Computed values

| crystal | space group | system | method | remark | result |
|---|---|---|---|---|---|
| barium monosilicide (BaSi) | Cmcm | - | optB88-vdW | doubtful | mean Fermi velocity 3.017 10⁵ m/s |
| TiTaAl2 | P4/mmm | - | r²SCAN | doubtful | mean Fermi velocity 4.132 10⁵ m/s |
| L12 TiPd<sub>3</sub> | - | - | r²SCAN | - | mean Fermi velocity 2.680 10⁵ m/s; Drude plasma energy (mean over directions) 2.677 eV; resistivity times mean free path, ρλ (mean over directions) 31.20 10⁻¹⁶ Ω m² |
| AuCu3-type ScIn<sub>3</sub> | - | - | LDA (VWN) | doubtful | mean Fermi velocity 6.480 10⁵ m/s |
| NbZrN<sub>2</sub> | P-6m2 | - | r²SCAN | doubtful | mean Fermi velocity 4.252 10⁵ m/s |
| B2 PdCu | - | - | PBE | - | mean Fermi velocity 3.983 10⁵ m/s; Drude plasma energy (mean over directions) 5.662 eV; resistivity times mean free path, ρλ (mean over directions) 10.32 10⁻¹⁶ Ω m² |
| CdIn2 | Fm-3m | - | r²SCAN | doubtful | mean Fermi velocity 13.62 10⁵ m/s |
| AuCu3-type YIn<sub>3</sub> | Pm-3m | under biaxial strain of -4.5% in the (001) plane, other dimensions fixed | PBE | doubtful | mean Fermi velocity 6.743 10⁵ m/s |
| cubic rhenium trioxide | Pm-3m | biaxially strained by -1.2% in the (001) plane | PBE | - | mean Fermi velocity 8.951 10⁵ m/s; energy relative to the unstrained cell 8.580 meV/atom; mean in-plane stress, positive in tension -8.795 GPa |
| titanium monosulfide (TiS) | P-6m2 | - | PW91 | - | mean Fermi velocity 2.334 10⁵ m/s |
| TaNbAg2 | P4/mmm | - | PBEsol | - | mean Fermi velocity 4.947 10⁵ m/s; shear modulus (Hill average) 39.97 GPa; Young's modulus (Hill average) 111.3 GPa; elastic constant C11 285.2 GPa; elastic constant C12 82.75 GPa; elastic constant C13 148.8 GPa |
| NaPb<sub>3</sub> | Pm-3m | - | PBEsol | doubtful | mean Fermi velocity 6.000 10⁵ m/s |
| strontium monosilicide (SrSi) | Cmcm | - | optB88-vdW | doubtful | mean Fermi velocity 3.739 10⁵ m/s |
| WRu<sub>2</sub>Al | Fm-3m | - | LDA | - | mean Fermi velocity 2.500 10⁵ m/s; shear modulus (Hill average) 64.85 GPa; Young's modulus (Hill average) 181.2 GPa; elastic constant C11 322.1 GPa; elastic constant C12 278.1 GPa; elastic constant C44 128.7 GPa |
| WMoGe | P3m1 | - | PBEsol | - | mean Fermi velocity 3.026 10⁵ m/s; Drude plasma energy (mean over directions) 3.978 eV; Drude plasma energy (in the basal plane) 4.300 eV; Drude plasma energy (along c) 3.238 eV; resistivity times mean free path, ρλ (mean over directions) 12.66 10⁻¹⁶ Ω m²; resistivity times mean free path, ρλ (in the basal plane) 10.76 10⁻¹⁶ Ω m² |
| Heusler ZrAu<sub>2</sub>In | - | - | MS2 | doubtful | mean Fermi velocity 7.296 10⁵ m/s |
| hcp rhenium | - | - | PBEsol | doubtful | mean Fermi velocity 5.165 10⁵ m/s |
| Ti<sub>2</sub>RhCu | P4mm | - | r²SCAN | - | mean Fermi velocity 2.761 10⁵ m/s; Drude plasma energy (mean over directions) 3.678 eV; Drude plasma energy (in the basal plane) 3.772 eV; Drude plasma energy (along c) 3.482 eV; resistivity times mean free path, ρλ (mean over directions) 12.10 10⁻¹⁶ Ω m²; resistivity times mean free path, ρλ (in the basal plane) 11.53 10⁻¹⁶ Ω m² |
| NiAgCu<sub>2</sub> | I4/mmm | - | r²SCAN | - | mean Fermi velocity 6.185 10⁵ m/s; Drude plasma energy (mean over directions) 6.011 eV; Drude plasma energy (in the basal plane) 5.761 eV; Drude plasma energy (along c) 6.484 eV; resistivity times mean free path, ρλ (mean over directions) 9.233 10⁻¹⁶ Ω m²; resistivity times mean free path, ρλ (in the basal plane) 10.11 10⁻¹⁶ Ω m² |
| B2 cobalt aluminide | - | ε_[001] = +2%, uniaxial | r²SCAN | doubtful | mean Fermi velocity 2.848 10⁵ m/s |
| ZnGa<sub>2</sub> | Fm-3m | - | PBEsol | doubtful | mean Fermi velocity 13.17 10⁵ m/s |
| Au2CuIn | P-6m2 | - | r²SCAN | doubtful | mean Fermi velocity 9.545 10⁵ m/s |
| L12 zirconium trialuminide | - | - | r²SCAN | doubtful | mean Fermi velocity 7.545 10⁵ m/s |
| TiAu2Al | Fm-3m | - | MS2 | doubtful | mean Fermi velocity 4.778 10⁵ m/s |